DFT results

Within r²SCAN, Ir4Mn (I4/m) is found to have a conventional cell volume (Z = 2) of 140.2 Å³.

zirconium nickel stannide half-Heusler was studied in r2SCAN0, where its unit-cell volume (Z = 4) equals 224.6 Å³.

PbNiCoMn (F-43m) was studied in GGA-PBE, where its cell volume equals 233.8 Å³ and its number of atoms in the cell equals 16.

Within rigid-ion Morse (force field), rutile tin(IV) oxide (P42/mnm) is found to have a volume of the conventional unit cell of 71.81 Å³ and a number of atoms in the cell of 6.